Simulation summary

- Eu₃GaO (europium gallium oxide) [I4/mcm, no. 140], (3 1 0)-oriented surface: r²SCAN WF 2.44 eV
- Cu₆SnWSe₈ (copper tin tungsten selenide) [F-43m, no. 216], calculated at 600 K: r²SCAN median mean free path (MFP) of heat-conducting phonons 94 nm, median vg (heat carriers) 1.6 km/s, thermal-conductivity-weighted median phonon lifetime 48 ps
- AgAsTeO₆ [P-31c, no. 163]: Boltzmann equation in r2SCAN r2SCAN BTE coherent share of κ_lat at 300 K 5.66 %, r2SCAN Boltzmann-transport lattice thermal conductivity anisotropy (highest/lowest direction) at 300 K 5.86, r2SCAN BTE phonon thermal conductivity κph in the direction of poorest heat conduction at 300 K 0.99 W/m·K, mode-averaged phonon linewidth normalized by frequency at 300 K with the r2SCAN meta-GGA 1.6 %, avg. lattice thermal conductivity (LTC) at 300 K with the r2SCAN meta-GGA 4.21 W/m·K
- Mg₆GaGe₂ (magnesium gallium germanide) [Immm, no. 71], (0 1 3)-oriented surface, terminated by 3 Mg over GaGe₂: r²SCAN WF 3.65 eV
- HfTaO₃N [P2₁, no. 4]: r²SCAN average Hf vibrational frequency ωav 168 cm^-1, average Ta vibrational frequency ωav 184 cm^-1, average O vibrational frequency ωav 478 cm^-1, average N vibrational frequency ωav 578 cm^-1
- C₇H₂N₄O₄ [P2₁/c, no. 14]: r2SCAN+rVV10 minimum carbon–hydrogen bond distance d_min 1.08 Å, minimum carbon–nitrogen bond distance d_min 1.16 Å, minimum oxygen–nitrogen bond distance d_min 1.21 Å, nearest-neighbour C–C distance 1.37 Å
- MgCo6Ga5 [Immm]: r²SCAN Vzz(Mg) -0.08 ×10²¹ V/m², asymmetry parameter η of the Mg EFG tensor 0.16, magnitude of the Mg quadrupole coupling constant 0.391 MHz, Mg NQR frequency ν_NQR (highest line) 0.117 MHz
- CeVI6 [P-31m]: r2SCAN+U+rVV10 net magnetic moment μ 0.38 μB per atom